First-principles data

crystal  symmetry  system  method  remark  result  observed
LiRhIn2  Fm-3m  -  PET-OMAD-S (machine-learned potential)  -  frequency of the lowest Γ-point optical mode (negative values denote imaginary frequencies) 139.0 cm^-1; mean linear expansion coefficient α at 300 K 15.07 10⁻⁶/K; macroscopic Grüneisen parameter at 300 K 1.899; C_p at 300 K 95.28 J/(mol K); entropy at 298.15 K 140.16 J/(mol K)  -
PbSi5C6  Pmm2, No. 25  -  GGA-PBEsol  -  frequency of the lowest Γ-point optical mode (negative values denote imaginary frequencies) 108.3 cm^-1; mean linear expansion coefficient α at 300 K 2.774 10⁻⁶/K; macroscopic Grüneisen parameter at 300 K 0.753; C_p at 300 K 178.9 J/(mol K); entropy at 298.15 K 139.6 J/(mol K)  -
hcp Sr  P63/mmc  -  GGA-PBEsol  -  frequency of the lowest Γ-point optical mode (negative values denote imaginary frequencies) 41.40 cm^-1; mean linear expansion coefficient α at 300 K 22.19 10⁻⁶/K; basal-plane linear expansion coefficient α_⊥ at 300 K 22.04 10⁻⁶/K; macroscopic Grüneisen parameter at 300 K 0.982; C_p at 300 K 26.17 J/(mol K); entropy at 298.15 K 54.65 J/(mol K)  Sr (Fm-3m): linear thermal expansion coefficient 23 10⁻⁶/K, Grüneisen parameter 1.1 (298 K, approximate), standard entropy 53 J/(mol K) (298 K); Sr (fcc, Fm-3m): linear thermal expansion coefficient 23 10⁻⁶/K (293 K); Sr (α, Fm-3m): heat capacity 26.4 J/(mol K) (300 K)
SnHfSi2O8  Cmmm, No. 65  -  GGA-PBEsol  -  frequency of the lowest Γ-point optical mode (negative values denote imaginary frequencies) 89.25 cm^-1; orientationally averaged electronic relative permittivity ε_r,∞ 4.201; mean linear expansion coefficient α at 300 K 4.248 10⁻⁶/K; macroscopic Grüneisen parameter at 300 K 1.101; C_p at 300 K 208.3 J/(mol K); entropy at 298.15 K 175.0 J/(mol K)  -
ordered Ga0.5Al0.5Sb  R3m, No. 160  -  PET-OMAD-S (machine-learned potential)  -  frequency of the lowest Γ-point optical mode (negative values denote imaginary frequencies) 46.29 cm^-1; mean linear expansion coefficient α at 300 K 6.134 10⁻⁶/K; basal-plane linear expansion coefficient α_⊥ at 300 K 6.976 10⁻⁶/K; CTE ∥ c at 300 K 4.451 10⁻⁶/K; macroscopic Grüneisen parameter at 300 K 0.661; C_p at 300 K 46.78 J/(mol K)  -
MgCd2Sn  P4/mmm, No. 123  -  PET-OMAD-S (machine-learned potential)  -  frequency of the lowest Γ-point optical mode (negative values denote imaginary frequencies) 63.03 cm^-1; mean linear expansion coefficient α at 300 K 25.99 10⁻⁶/K; macroscopic Grüneisen parameter at 300 K 2.312; C_p at 300 K 102.84 J/(mol K); entropy at 298.15 K 189.08 J/(mol K)  -
HgCd2STe2  Cm, No. 8  -  r²SCAN  -  frequency of the lowest Γ-point optical mode (negative values denote imaginary frequencies) 25.82 cm^-1; mean linear expansion coefficient α at 300 K 4.641 10⁻⁶/K; macroscopic Grüneisen parameter at 300 K 0.506; C_p at 300 K 144.84 J/(mol K); entropy at 298.15 K 280.02 J/(mol K)  -
ordered GaP0.5Sb0.5  C2/m, No. 12  -  PET-OMAD-S (machine-learned potential)  doubtful  frequency of the lowest Γ-point optical mode (negative values denote imaginary frequencies) 69.14 cm^-1; mean linear expansion coefficient α at 300 K 23.26 10⁻⁶/K; macroscopic Grüneisen parameter at 300 K 2.416; C_p at 300 K 50.48 J/(mol K); entropy at 298.15 K 84.64 J/(mol K)  -
half-Heusler HfIrSb  F-43m, No. 216  -  GGA-PBEsol  -  frequency of the lowest Γ-point optical mode (negative values denote imaginary frequencies) 163.6 cm^-1; mean linear expansion coefficient α at 300 K 6.283 10⁻⁶/K; macroscopic Grüneisen parameter at 300 K 1.674; C_p at 300 K 72.33 J/(mol K); entropy at 298.15 K 106.89 J/(mol K)  -
CaMgGe  Pnma, No. 62  -  r²SCAN  -  frequency of the lowest Γ-point optical mode (negative values denote imaginary frequencies) 98.49 cm^-1; mean linear expansion coefficient α at 300 K 15.16 10⁻⁶/K; macroscopic Grüneisen parameter at 300 K 1.390; C_p at 300 K 71.55 J/(mol K); entropy at 298.15 K 94.83 J/(mol K)  -
hcp Pb  P6_3/mmc, No. 194  relaxed from hcp  PET-OMAD-S (machine-learned potential)  -  frequency of the lowest Γ-point optical mode (negative values denote imaginary frequencies) 20.88 cm^-1; mean linear expansion coefficient α at 300 K 34.89 10⁻⁶/K; basal-plane linear expansion coefficient α_⊥ at 300 K 36.06 10⁻⁶/K; CTE ∥ c at 300 K 32.56 10⁻⁶/K; macroscopic Grüneisen parameter at 300 K 3.008; C_p at 300 K 27.19 J/(mol K)  Pb (Fm-3m): linear thermal expansion coefficient 30 10⁻⁶/K, linear thermal expansion coefficient 29 10⁻⁶/K (at STP), Grüneisen parameter 2.73 (298 K, from thermal expansion data), heat capacity 26.7 J/(mol K) (labelled c_v); Pb (fcc, Fm-3m): linear thermal expansion coefficient 29.3 10⁻⁶/K (293 K)
Ca2AsI  R-3m, No. 166  -  GGA-PBEsol  -  frequency of the lowest Γ-point optical mode (negative values denote imaginary frequencies) 62.19 cm^-1; mean linear expansion coefficient α at 300 K 19.86 10⁻⁶/K; basal-plane linear expansion coefficient α_⊥ at 300 K 17.00 10⁻⁶/K; CTE ∥ c at 300 K 25.58 10⁻⁶/K; macroscopic Grüneisen parameter at 300 K 1.499; C_p at 300 K 98.44 J/(mol K)  -